Within DFT-r2SCAN, MnCr2O6 in Pnnm is found to have a highest magnetic moment on any atom of 2.36 μB, a magnetisation μ_0M of 0.14 T, an abs((N_↑ − N_↓)/(N_↑ + N_↓)) at E_F of 100 % and an E(lowest non-FM order) − E(FM) of -8 meV per magnetic atom.

Within DFT-r2SCAN, epsilon-HfH2 in I4/mmm (+0.8% biaxial strain in the (001) plane) is found to have an ab-plane ρ × λ of 19.44 10⁻¹⁶ Ω m², a c-axis resistivity–mean free path product of 18.89 10⁻¹⁶ Ω m², an energy difference ΔE with respect to the unstrained lattice of 0.795 meV atom⁻¹ and an average in-plane normal stress (+ tensile, − compressive) of 1.840 GPa.